Simulation summary

ordered Cd₀.₇₅Hg₀.₂₅S₀.₅Te₀.₅ in No. 156, under uniaxial strain of +2% in the [0001] direction by HSEsol → cell volume per atom 29.4 Å³/atom
La₃Pd₂Sn₄ in No. 12, (010) slab, d_slab = 7.0 Å by r2SCAN+SOC (remark: doubtful: it includes the strain energy of another functional's geometry) → surface formation energy 1.02 J m⁻²
SrO2 in I4/mmm, at 9 GPa by HSE06 hybrid DFT → a 3.459 Å, cell parameter along the c axis 6.448 Å, volumetric mass density 5.149 g/cm^3, average distance from each atom to its closest neighbor 1.806 Å, minimum distance from O to its nearest neighbors 1.462 Å, maximum first-shell bond length around oxygen 1.462 Å [measured: SrO2 (CaC2 type, I4/mmm) at ambient pressure: a = 5.03 Å (larger face-centred tetragonal cell); SrO2 (I4/mmm) at ambient pressure: density = 4.78 g/cm³]
ScₓY₁₋ₓAlO₃ (x = 0.75) in No. 62, random mixed crystal by r2SCAN meta-GGA → mixing energy 13.4 meV atom⁻¹, enthalpic interaction parameter 0.356 eV per shared site, volumetric mass density 4.56 g/cm^3, volume in excess of the Vegard's law prediction 0.3 %
Sr₂FeAuP₂ in No. 187 by r2SCAN meta-GGA (remark: not the ground state; doubtful; without LO-TO splitting) → highest phonon wavenumber at q = 0 (without LO–TO splitting) 260 cm^-1
KAmMo2O8 in C2/c by r2SCAN meta-GGA → largest spin magnetic moment in an atom-centered sphere 5.37 μB
ordered Zn₀.₅Cd₀.₅S₀.₂₅Se₀.₅Te₀.₂₅ in No. 8 by r2SCAN meta-GGA → effective mass of electrons 0.12 m_e
C₄H₈CuF₂N₂O₂ in No. 14 by r2SCAN+rVV10 shifted to the HSE06 gap → RI (long-wavelength limit) 1.59, electronic part of the relative permittivity (ε_el) 2.54, real refractive index (589 nm) 1.61, long-wavelength birefringence 0.113, optical birefringence at 589 nm 0.120, V_d 48